DFT results

Ti4C3N (space group Pm-3m) by DFT (r2SCAN) -> Ti root mean square displacement (1D RMSD) at 298 K 0.052 Å, C root mean square displacement (1D RMSD) at 298 K 0.056 Å, N root mean square displacement (1D RMSD) at 298 K 0.057 Å
HfZrTiRh (space group #44) by DFT (r2SCAN) -> average atomic basin volume of hafnium from Bader analysis 17.4 Å^3, average atomic basin volume of zirconium from Bader analysis 17.4 Å^3, average atomic basin volume of titanium from Bader analysis 13.8 Å^3, average atomic basin volume of rhodium from Bader analysis 24.9 Å^3
La2Ti2O5S2 (space group I4/mmm) by r2SCAN shifted to the HSE06 gap -> long-wavelength refractive index 2.39, high-frequency relative permittivity 5.71, index of refraction at 589 nm 2.53, birefringence Δn at long wavelengths 0.003, birefringence (λ = 589 nm) 0.000, direct absorption edge (α = 1 μm⁻¹) 2.79 eV
(001) Sc3NiSi3 surface (space group #12), ScSi-terminated, with Sc beneath by DFT (r2SCAN) -> workfunction 3.60 eV
Fe2CoNi (space group P2/m) by DFT (r2SCAN) -> net spin moment 2.15 Bohr magnetons per atom
Pr(NH2SO3)3·2H2O (space group #2) by hybrid DFT (HSE06) (remark: 4f levels left out) -> computed E_gap 7.43 eV
ordered LiMg0.5Zn0.5N (space group #160) by DFT (r2SCAN) -> ΔEf -0.59 eV atom⁻¹
alpha-strontium bromide by r2SCAN+rVV10 -> electron density-of-states effective mass 0.69 m0, conduction-band effective DOS at 300 K 1.4e+19 cm^-3, splitting between the lowest and second-lowest conduction bands 0.21 eV, hole effective mass mh* 1.7 m0, hole DOS mass mdh 2.8 m0, effective density of states in the valence band at 300 K 1.2e+20 cm^-3
Hg2(AsO4)F (space group #15), interstitial O by r2SCAN with HSE06 band edges -> (2+/+) level relative to the valence band maximum 0.16 eV, (2+/+) level's depth below the conduction band minimum 2.04 eV, (+/0) level relative to the valence band maximum 0.96 eV, (+/0) level's depth below the conduction band minimum 1.24 eV, (0/−) level relative to the valence band maximum 1.73 eV, (0/−) level's depth below the conduction band minimum 0.47 eV
lanthanum iodide (LaI3) (space group #63), evaluated at temperature T = 600 K by r2SCAN+rVV10 -> phonon thermal conductivity along the a axis 1.0 W/m·K, b-axis lattice thermal conductivity 0.26 W/m·K, κL,c 0.84 W/m·K
BaTcO3 (space group #221), temperature: 300 by hybrid DFT (HSE06) (remark: without scattering by spins) -> phonon thermal conductivity in the direction of highest conductivity at 300 K from HSE06 Boltzmann transport calculations 12.22 W/m·K, mean phonon thermal conductivity κph at 300 K for isotopically pure material (Boltzmann transport, HSE06) 12.27 W/m·K, BTE-calculated a-axis lattice thermal conductivity κL at T = 300 K at the HSE06 level 12.22 W/m·K, phononic thermal conductivity κph parallel to the crystallographic b axis at 300 K from the BTE at the HSE06 level 12.22 W/m·K, lattice thermal cond. κ_latt ∥ c (T = 300 K, HSE06, Boltzmann eq.) 12.22 W/m·K
Sc3SiTe2 (space group #164) by r2SCAN, from the optical spectrum -> free-carrier plasma energy 3.56 eV
La4SnAs2 (space group #122) by r2SCAN+rVV10 -> electronic density of states N(EF) with SO coupling 0.89 per eV per atom
quartz-type germanium dioxide, defect pair of a missing Ge atom and interstitial H by DFT (r2SCAN) (remark: v_Ge–H_i(-3) may not be converged; v_Ge–H_i can rearrange into a lower defect; v_Ge(-4) may not be converged; v_Ge can rearrange into a lower defect) -> pair binding energy for v_Ge^4- + H_i^+ ⇌ (v_Ge-H_i)^3- (positive means attraction) 3.99 eV
BaPdTe (space group #194) by r2SCAN+rVV10 -> mean atoms-in-molecules (AIM) charge on Ba 1.34 e, mean atoms-in-molecules (AIM) charge on Pd -0.56 e, mean atoms-in-molecules (AIM) charge on Te -0.78 e
Rb2Ca2UO6 (space group #12) by DFT (r2SCAN) -> shortest U–O bond length 2.09 Å, shortest Ca–O bond length 2.35 Å, shortest Rb–O bond length 2.90 Å